First-principles data

Formula & Space group & Case & Method & Remark & Result \\
\hline
Pt2AgZn & Pmmm & - & r2SCAN & - & density of states within about 0.2 eV of the Fermi level 0.317 states/eV per atom; mean Fermi velocity 8.616 10⁵ m/s; Drude plasma energy (mean over directions) 6.904 eV; resistivity times mean free path, ρλ (mean over directions) 10.06 10⁻¹⁶ Ω m² \\
TlInSiS$_4$ & #62 & - & r2SCAN+rVV10 & elastically unstable & elastic constant (C44) 1.5 GPa; elastic constant (C55) 10.8 GPa; elastic constant (C66) -0.7 GPa \\
ScNiCu$_4$ & #216 & - & r2SCAN & metallic, and in good metals electrons carry most of the heat & bulk over shear modulus 2.77; longitudinal sound speed 5.29 km/s; transverse sound speed 2.61 km/s; mean sound speed 2.93 km/s; Debye temperature 372 K; minimum lattice thermal conductivity 1.1 W/(m K) \\
Na$_4$Ac$_3$SbS$_8$ & #166 & - & HSE06 & - & theoretical band gap 2.6 eV \\
V2W3Mo2 & C2/m & - & r2SCAN & - & quadrupole coupling size (Mo) 0.345 MHz; highest NQR line (Mo) 0.092 MHz \\
ScPd$_2$Zn & #123 & - & r2SCAN & - & formation energy -0.8 eV/atom \\
non-crystalline In–O (40 at.% In and 60 at.% O) & - & Ta$_{\mathrm{In}}$ center, mean over sites & HSE06 & this method failed its lab check; a learned potential made the glass; only 1 of 6 sites gave a value & transition level above valence band (+2/0) 2.67 eV; transition level below conduction band (+2/0) -0.76 eV \\
NbW & #227 & - & r2SCAN & - & unscreened plasma energy of free electrons 7.97 eV; lowest plasmon 10.72 eV; plasmonic quality −ε1/ε2 at 633 nm 0.11; sunlight absorbed by an opaque piece 34 %; daylight through a 10 nm film 19 %; mean interband ε2 from 800 to 2500 nm 27 \\
C1 Rh3 Tm1 & Pm-3m, cubic & - & HSE06 & - & undoped Seebeck coefficient (300 K) -6 μV/K; undoped Seebeck coefficient (600 K) -5 μV/K; undoped Seebeck coefficient (900 K) 9 μV/K \\
orthorhombic LaS$_2$ & - & - & HSE06 with spin–orbit coupling & - & undoped Seebeck coefficient (a, 900 K) -73 μV/K; undoped Seebeck coefficient (b, 900 K) -757 μV/K; undoped Seebeck coefficient (c, 900 K) -218 μV/K \\
La5MgIn4 & P4/mmm & - & r2SCAN & - & spin polarisation at Fermi level -12 % \\
SrNp2N4 & I41/amd & - & r2SCAN & - & net magnetic moment 0.6 μB/atom \\
C$_{20}$H$_{18}$O$_8$ & #2 & - & r2SCAN+rVV10 & - & mean Bader basin volume (C) 9.0 Å³; mean Bader basin volume (H) 5.4 Å³; mean Bader basin volume (O) 15.4 Å³ \\
Pnma SrHfO$_3$(010)/Fm$\bar{3}$m NiO(100) heterostructure & - & - & r2SCAN+rVV10 with HSE06 band edges & - & valence offset (film less substrate) -1.24 eV; conduction offset (film less substrate) -0.123 eV \\
BaMgRhIn$_3$ & #51 & - & r2SCAN & - & elastic constant (C44) 35.3 GPa; elastic constant (C55) 21.4 GPa; elastic constant (C66) 47.5 GPa \\
CrFeB & #46 & - & r2SCAN & - & absorption of a small sphere in water (400 to 700 nm) 11 μm²/μm³; absorption of a small sphere in water (700 to 1350 nm) 3.6 μm²/μm³ \\
La$_2$Rh$_3$Ir$_2$B$_4$ & #69 & - & r2SCAN & - & bulk modulus 196 GPa \\
Mn$_4$Rh$_4$Ir$_3$PtSi$_4$ & #215 & - & MACE-MPA-0 (machine-learned potential) & - & bulk modulus 221 GPa \\
AgSc2O2(PO4) & P2/m & - & r2SCAN+rVV10 & - & density 4.33 g/cm³; energy above competing phases 113 meV/atom; cohesive energy 6.06 eV/atom \\
ordered Hg$_{0.5}$Zn$_{0.5}$Se & #33 & Zn$_{\mathrm{Hg}}$ center, in the growth that favours it most & r2SCAN+rVV10 with HSE06 band edges & - & formation energy with Fermi level at valence band top (charge 0) 0.04 eV \\
AgCu$_2$NbSe$_4$ & #111 & Mg$_{\mathrm{Cu}}$ center & r2SCAN+rVV10 with HSE06 band edges & further charges may be stable & unpaired electrons (charge +1) 0.00; unpaired electrons (charge 0) 1 \\
Bi$_2$CoSbO$_8$ & #65 & - & r2SCAN+U & - & states at the Fermi level 0.13 per eV per atom \\
YIr$_2$Al$_{10}$ & #63 & - & r2SCAN & - & electrons per atom (filled shells, Y 4d) 2.3; band centre from the Fermi level (filled shells, Y 4d) -2.92 eV; electrons per atom (filled shells, Ir 5d) 8.2; band centre from the Fermi level (filled shells, Ir 5d) -4.17 eV; electrons per atom (filled shells, Al 3p) 2.2; band centre from the Fermi level (filled shells, Al 3p) -4.64 eV \\
MgInRhO4 & P4122 & - & r2SCAN & - & field gradient Vzz (Mg) -0.50 ×10²¹ V/m²; field gradient's asymmetry (Mg) 0.42; quadrupole coupling size (Mg) 2.40 MHz; highest NQR line (Mg) 0.697 MHz; field gradient Vzz (In) -3.67 ×10²¹ V/m²; field gradient's asymmetry (In) 0.73 \\